Simulation summary

When SrZrO3 (R3c) is calculated with DFT (r2SCAN) (remark: doubtful), the conventional cell volume (hexagonal axes) is 417.3 Å³ and the number of atoms in the cell is 30.
We ran BEEF-vdW on HfNb$_2$P (Cmcm, No. 63) and found that its unit-cell volume is 279.4 Å³ and its number of formula units Z is 4.
When Ba16Ga8TaNb7O48 (I4mm) is calculated with DFT (r2SCAN), the unit cell volume is 2106 Å³, the number of formula units Z is 2 and the volume per atom is 13.16 Å³.
When VPd$_2$ (Immm, No. 71) is calculated with DFT (LDA), the cell volume is 81.07 Å³ and the number of atoms in the cell is 6.
When La6In2SnGe (F222) is calculated with HSE12, the volume of the unit cell (40 atoms) is 1256 Å³.
When Cr4C3N (P-6m2) is calculated with DFT (r2SCAN), the cell volume V is 64.72 Å³ and the number of atoms in the cell is 8.
When cubic antiperovskite Ca$_3$PN is calculated with DFT (r2SCAN), the cell volume V (Z = 1) is 103.8 Å³.
We ran HISS on V$_6$RhGa (Pm-3, No. 200) and found that its unit cell volume (8 atoms) is 104.2 Å³.
When CsRbS (Pnma, No. 62) is calculated with r2SCAN+rVV10, the conventional cell volume is 436.0 Å³, the number of atoms in the cell is 12 and the volume per atom is 36.33 Å³.
When AuH (P6$_3$mc, No. 186) is calculated with DFT-PBE, the cell volume V is 53.07 Å³ and the number of atoms in the cell is 4.
We ran DFT-PBE on InGaTe$_3$ (R3c, No. 161) and found that its volume of the conventional unit cell (hexagonal axes) is 937.3 Å³ and its number of atoms in the cell is 30.
When FeNb$_{11}$O$_{12}$ (I4/mmm, No. 139) is calculated with r2SCAN+U, the unit cell volume is 595.2 Å³ and the number of formula units Z is 2.